1. orthorhombic ditantalum pentoxide (Ta2O5) [Cmmm], +1.5% shear strain between [001] and [100]: r2SCAN meta-GGA (remark: without LO-TO splitting) highest optical phonon frequency at Γ 859 cm-1
2. PtSiS [Pca21], at 10 GPa: r2SCAN meta-GGA (remark: without LO-TO splitting) highest optical phonon frequency at Γ 483 cm-1
3. tetragonal Fe2Na2OSe2 [I4/mmm]: r2SCAN shifted to the HSE06 gap absorption threshold for vertical transitions at α = 1 μm⁻¹ 3.09 eV, theoretical offset of the absorption onset above the band gap 0.48 eV, absorption threshold for vertical transitions at α = 10 μm⁻¹ 3.18 eV, absorption coefficient at 589 nm from direct transitions 0.00 per μm, ideal solar cell efficiency for a 0.5 μm thick absorber with direct absorption only 3.2 %
4. rhombohedral AgCSc2 [R-3m]: r2SCAN meta-GGA unscreened intraband plasma energy 3.44 eV, smallest eigenvalue of the unscreened plasma frequency tensor 2.42 eV, lowest plasmon energy 7.32 eV, absorptance averaged over the solar spectrum in the opaque limit 52 %, luminous transmittance T_lum for a 10 nm thin film 34 %, bandwidth of hyperbolic dispersion 0.00 eV
5. C14 Co2Mg [P6_3/mmc]: r2SCAN meta-GGA ⟨ε_2^inter⟩ (800–2500 nm) 34
6. rhombohedral cadmium(II) selenide (CdSe) [R3m], -3% uniaxial strain along [1-100]: r2SCAN meta-GGA E_strained − E_unstrained 3.358 meV atom⁻¹, σ (uniaxial, tension positive) -1.201 GPa
7. kyawthuite (bismuth antimonate), bismuth vacancy defect (Vac_Bi): r2SCAN with HSE06 band edges (remark: further charges may be stable) (-1/-3) charge transition level above the VBM 1.66 eV, (-1/-3) charge transition level below the CBM 2.63 eV
8. orthorhombic AsPS2Zr2 [Imm2]: r2SCAN meta-GGA elastic constant C11 180 GPa, elastic constant C12 68.8 GPa, elastic constant C13 45.8 GPa, elastic constant C22 199 GPa, elastic constant C23 61.3 GPa, elastic constant C33 314 GPa
9. tetragonal ordered Mg0.5Cd0.5S [I-42d]: r2SCAN meta-GGA mean phonon frequency ⟨ω⟩ for Mg atoms 260 cm-1, mean phonon frequency ⟨ω⟩ for Cd atoms 99 cm-1, mean phonon frequency ⟨ω⟩ for S atoms 244 cm-1
10. orthorhombic iron monoboride (FeB) [Cmcm], +6.75% shear strain between [100] and [001]: CHGNet 0.3.0 (machine-learned potential) (remark: without LO-TO splitting) highest optical phonon frequency at Γ 590 cm-1
11. C40 moly disilicide, aluminum-on-silicon substitution (Al_Si), in the growth that favours it most: r2SCAN with HSE06 band edges (remark: Its formation energy is below zero at every Fermi level, so either the crystal takes up this defect in bulk, or a competing phase that would limit it isn't listed) defect formation enthalpy with the Fermi energy at midgap -0.58 eV
12. orthorhombic cobaltous oxide (CoO) [C222_1]: r2SCAN+U ρ_calc 6.41 g cm⁻³; vs expt.: CoO (Fm-3m): density = 6.44 g/cm³ (single crystal, 298 K)